Simulation summary

anisotropic Eliashberg theory in PBEsol run on niobium cadmium carbide (Nb2CdC) [No. 166] finished: superconducting transition temperature from anisotropic Eliashberg theory = 0.3 K
r2SCAN run on tungsten rhenium carbide (WRe3C) [No. 187] finished: density ρ = 19.13 g cm⁻³, decomposition energy ΔE_d (compound minus competing phases) = 91 meV per atom, cohesive energy E_c = 7.62 eV per atom, DOS at the Fermi level = 0.62 per eV per atom
PBE run on K6AsI3 [No. 163] finished: formation energy per atom = -0.96 eV per atom
r2SCAN+rVV10 run on KHfS2 [R-3m] finished: spectral width of the transparent region above the lowest plasmon frequency = 0.86 eV, width of the photon-energy range with indefinite permittivity = 1.29 eV, chroma = 22, CIELAB lightness = 41, colour coordinate a* = 8, b* color value (+ yellow, − blue) = -20